First-principles data

tetragonal BaAgSeF(100) surface [P4/nmm, #129], terminated by BaAgSeF over BaAgSeF, from the bulk band edges by r2SCAN → E_vac − E_CBM 2.41 eV
triclinic CaFe2(P2O7)2(01-1) surface [P-1, #2], terminated by 2 O over O, from the bulk band edges by HSE06 → E_vac − E_CBM 5.34 eV
CaTlSCl, sheet, two layers, parallel, Tl over Cl by HSE12s (remark: doubtful) → E_vac − E_CBM 6.18 eV
RaPbTeO6 [P312], (11-20) surface, 5.5 Å film by HSE06 → E_vac − E_CBM 4.61 eV
tetradymite Bi2Te2S(0001) surface, terminated by Te over Bi, from the bulk band edges by HSE06 → E_vac − E_CBM 4.56 eV